Computed values

Bi2CuF11 (P-1) by HSE06 -> computed band gap 0.00 eV